Simulation summary

| Formula | Symmetry | Method | Result |
|---|---|---|---|
| O6PbSrZr2 | P4/mmm | SevenNet-0 (machine-learned potential) | cell volume 148.2 Å³; number of formula units Z 1 |
| Bi3PSn2Zn2 | C2 | PET-OMAD-S (machine-learned potential) | unit-cell volume (16 atoms) 487.1 Å³; volume per atom 30.44 Å³ |
| Al3As2P | I-4m2 | DFT-PBEsol | volume of the unit cell 265.4 Å³; number of formula units Z 2 |
| RbCaSb | P4/nmm | rev-vdW-DF2 | unit cell volume (Z = 2) 240.0 Å³ |